Computed values

CsCo2PdCl8 (space group R-3); r²SCAN+U+rVV10; in-plane (ab) electron effective mass: 8.2 m_0; m_e* along c: 17 m_0
AgCuF6 (space group R-3); r2SCAN; unit-cell parameter a: 5.026 Å; cell length c: 13.68 Å; theoretical density: 4.749 g/cm³; average nearest-neighbor distance: 1.899 Å; minimum interatomic distance: 1.877 Å